DFT results

1. indium aluminum oxide (In3AlO6) [P-6m2, no. 187], +1.6% [11-20] uniaxial strain: r²SCAN (remark: without LO-TO splitting) highest zone-center phonon 768 cm⁻¹
2. PbBi2Nb2O9 [I4/mmm]: r²SCAN (remark: has imaginary modes) electronic permittivity 6.45, refractive index 2.54, birefringence 0.138, reflectance below the gap 0.189, electronic polarisability 29.1 Å³ per formula unit, highest polar longitudinal frequency 786 cm-1
3. CaNb2O4 [Pbcm], F on O's site, site 4d at 0.49 0.64 0.25, in the growth that favours it most: r²SCAN with HSE06 band edges (remark: further charges may be stable) formation energy with Fermi level at valence band top (charge -1) 2.87 eV
4. yttrium bismuth antimonide (Y6BiSb5) [C2/m, no. 12]: r²SCAN+rVV10 unscreened plasma energy of free electrons 2.22 eV, lowest plasmon 14.96 eV, sunlight absorbed by an opaque piece 60 %, daylight through a 10 nm film 35 %, width of hyperbolic range 0.00 eV, mean interband ε2 from 800 to 2500 nm 8.3
5. TiPd intermetallic [P4/mmm, no. 123]: r²SCAN colour CIELAB (L*) 77, colour CIELAB (a*) 2, colour CIELAB (b*) 7, colour CIELAB (C*) 7
6. Au3InBi2 intermetallic [I4/mmm, no. 139]: r²SCAN formation energy -0.05 eV per atom
7. Ru2TaAl intermetallic [P4/mmm, no. 123]: r²SCAN states at the Fermi level 0.085 per eV per atom
8. Bi2BrF5 [Immm, no. 71]: r²SCAN volume 16.5 Å³ per atom
9. smithsonite (CO3Zn): HSE06@PBE computed smallest direct gap 6.853 eV
10. Ti2Pd9Sn intermetallic [P4/mmm, no. 123]: r²SCAN states at the Fermi level per eV per atom of its element (Ti 3d) 0.21, states at the Fermi level per eV per atom of its element (Pd 4d) 0.058, states at the Fermi level per eV per atom of its element (Sn 5s) 0.020, states at the Fermi level per eV per atom of its element (Sn 5p) 0.34
11. magnesium cobalt ruthenium carbide (MgCo2RuC) [P4/mmm, no. 123]: r²SCAN elastic constant (C11) 321 GPa, elastic constant (C12) 88.5 GPa, elastic constant (C13) 92.0 GPa, elastic constant (C33) 469 GPa, elastic constant (C44) 61.9 GPa, elastic constant (C66) 38.8 GPa
12. BaBi intermetallic [P63/mmc, no. 194]: r²SCAN+rVV10 volume 44.6 Å³ per atom
13. Be2SeTe(100) surface [P-4m2, no. 115], terminated by BeSe over BeTe, from the bulk band edges: HSE surface ionization energy 5.71 eV
14. Sc3NiAu2 intermetallic [P4/mmm, no. 123]: LDA volume 17.2 Å³ per atom
15. Ca2La3Ru intermetallic [Immm, no. 71]: r²SCAN permittivity at 633 nm (ε1) -6.5, permittivity at 633 nm (ε2) 14
16. La2CF2 [P-3m1]: r²SCAN electron effective mass 0.74 electron masses
17. C5H6F6O2 [P1]: r²SCAN+rVV10 electrons per atom (filled shells, F 2p) 5.3, band centre from the valence band top (filled shells, F 2p) -4.92 eV
18. IrO5P [C2/c, no. 15]: r²SCAN log moment slope with log volume 0.41, hydrostatic bulk modulus 88.4 GPa
19. titanium niobium germanide (Ti3Nb3Ge2) [R32, no. 155]: r²SCAN states at the Fermi level 1.17 per eV per atom
20. NiO3Te [Pnma, no. 62]: r²SCAN+U density 6.63 g/cm³, energy above competing phases 44 meV/atom
21. manganese gallium oxide (Mn2GaO4) [P4122, no. 91]: r²SCAN+U volume 11.0 Å³ per atom
22. Th2H2Se3 [Immm]: r²SCAN energy above hull 38 meV/atom, cohesive energy 4.96 eV/atom, density 8.17 g/cm³, formation energy with spin-orbit coupling -1.516 eV/atom
23. Zn2Si2SbAs3 [C2], P on Si's site, in the growth that favours it most: r²SCAN with HSE06 band edges formation energy with Fermi level at valence band top (charge +1) 1.14 eV, formation energy with Fermi level at valence band top (charge 0) 2.12 eV, formation energy with Fermi level at valence band top (charge -1) 3.40 eV
24. iron tin germanide (Fe3SnGe) [R-3m, no. 166]: r²SCAN field gradient Vzz (Fe) -5.83 ×10²¹ V/m², field gradient's asymmetry (Fe) 0.29, field gradient Vzz (Sn) -18.9 ×10²¹ V/m², field gradient's asymmetry (Sn) 0.00, field gradient Vzz (Ge) 7.53 ×10²¹ V/m², field gradient's asymmetry (Ge) 0.00
25. Cl6CsMgSb [P312, no. 149]: r²SCAN+rVV10 volume 33.2 Å³ per atom
26. cerium uranium sulfide (Ce2US5) [Pnma, no. 62]: HSE computed least direct gap 1.49 eV
27. Ca2Ag2In intermetallic [P4/mbm, no. 127]: r²SCAN absorption of a small sphere in water (400 to 700 nm) 33 μm²/μm³, absorption of a small sphere in water (700 to 1350 nm) 5.3 μm²/μm³
28. Cd4S3Se [Cm, no. 8]: LDA volume 25.1 Å³ per atom
29. Cu(110) on PtCoO2(01-12), lattice match 2: r²SCAN+rVV10 work of separation 2.19 J/m², shortest distance across 1.98 Å, contact potential -0.512 eV
30. magnesium cadmium telluride (MgCd4Te5) [R3m, no. 160], for T = 300 K: r²SCAN+rVV10 cubic forces at classical thermal displacements percent of harmonic 24, four phonon percent of heat carrying phonons scattering 29, tunnelling percent of conductivity 2
31. Co2F8Ge [P-1, no. 2]: r²SCAN+U energy above hull 68 meV/atom, density 4.49 g/cm³
32. chalcopyrite AgAlS2: r²SCAN shifted to the HSE06 gap refractive index at long wavelengths 2.27, electronic permittivity 5.13, refractive index at 589 nm 2.36, birefringence at long wavelengths 0.058, birefringence at 589 nm 0.063, Abbe number 19; vs measured: refractive index = 2.3 (chalcopyrite)